Simulation summary

normal spinel magnesium indate (100), terminated by half a layer of Mg over In2O4, from the bulk band edges
functional: r2SCAN
valence band maximum below the vacuum level: 6.34 eV

Ag2HgGeS3Te (010) [Cm, #8], 8.0 Å film
functional: HSE06
valence band maximum below the vacuum level: 6.44 eV

AgCuCdGeSe4 (001) [I-4, #82], terminated by half a layer of AgCu over 2 Se, from the bulk band edges
functional: HSE06
valence band maximum below the vacuum level: 5.24 eV

Mg2VO3 [P-3m1], (10-10) surface, ending in MgO over VO, from the bulk band edges
functional: r²SCAN+U
valence band maximum below the vacuum level: 4.06 eV

ZnGaON (100) [Pca21, #29], terminated by ZnGaON over ZnGaON, from the bulk band edges
functional: HSE06
valence band maximum below the vacuum level: 6.60 eV

rubidium sodium nickel oxide (RbNa2NiO2) [I4/mmm, #139], (100) facet, 9.3 Å film
functional: r²SCAN+rVV10
valence band maximum below the vacuum level: 2.04 eV

nickel cobalt chromium sulfide (NiCoCr4S8) [F-43m, #216], (100) facet, terminated by Cr2S4 over Co, Cr2S4 and Ni, from the bulk band edges
functional: HSE06
valence band maximum below the vacuum level: 6.78 eV

MgAlSiP3 (011) [C222, #21]
functional: r2SCAN
valence band maximum below the vacuum level: 5.61 eV

Ca4GeN4 (001) [P-1, #2], terminated by Ca over CaN, from the bulk band edges
functional: r2SCAN
valence band maximum below the vacuum level: 2.52 eV

high-temperature Ru2Ge3 (001), terminated by Ru over 2 Ge, from the bulk band edges
functional: r2SCAN
valence band maximum below the vacuum level: 3.94 eV

Ga2AlB2As5 (010) [Cm, #8], 5.6 Å film
functional: r2SCAN
valence band maximum below the vacuum level: 5.38 eV

stannous sulfide (021) [Cmcm, #63], terminated by Sn over S, from the bulk band edges
functional: HSE06
valence band maximum below the vacuum level: 5.01 eV
expt.: SnS (Pnma): surface ionisation energy = 4.71 eV (single crystal, 300 K, XPS)

KSb2Se4 [P-1], (10-1) surface
functional: r²SCAN+rVV10
valence band maximum below the vacuum level: 4.35 eV

cadmium zinc oxide (CdZn2O3) [Cmc21, #36], (010) facet
functional: r2SCAN
valence band maximum below the vacuum level: 5.77 eV

Sr5Cu2O8 [I4/mmm], (100) surface, ending in Sr2O2 over Sr2O2, from the bulk band edges
functional: HSE06
valence band maximum below the vacuum level: 4.38 eV

LiSr3AlSb2Se2 [P21/c], (10-2) surface
functional: r²SCAN+rVV10
valence band maximum below the vacuum level: 4.00 eV

strontium manganese oxide (Sr4Mn3O10) [Cmce, #64], (010) facet, terminated by O over Sr and Mn, from the bulk band edges
functional: r²SCAN+U
valence band maximum below the vacuum level: 4.30 eV

copper niobium oxide (CuNbO3) [P-1, #2], (010) facet, 18.0 Å film
functional: r2SCAN
valence band maximum below the vacuum level: 5.24 eV

ZnP2O6 [Cc], (100) surface, ending in half a plane of O over O and 2 P, from the bulk band edges
functional: r2SCAN
valence band maximum below the vacuum level: 10.63 eV

alpha-cristobalite GeO2 [P41212], (100) surface, ending in GeO over O, from the bulk band edges
functional: r2SCAN
valence band maximum below the vacuum level: 9.05 eV

lutetium bismuth oxide (LuBiO3) [C2/c, #15], (11-1) facet, terminated by O over BiO, from the bulk band edges
functional: r2SCAN
valence band maximum below the vacuum level: 7.04 eV

sodium strontium tantalum oxide (NaSr3TaO6) [R-3c, #167], (11-20) facet, terminated by 2 Sr over 2 O, from the bulk band edges
functional: r2SCAN
valence band maximum below the vacuum level: 3.92 eV

RbZn4(BO3)3 (001) [P2/c, #13], terminated by half a layer of RbBO over O, from the bulk band edges
functional: r2SCAN
valence band maximum below the vacuum level: 5.50 eV

C8H14N2O9Sr (110) [C2/c, #15], terminated by half a layer of O over HN, from the bulk band edges
functional: HSE06
valence band maximum below the vacuum level: 7.41 eV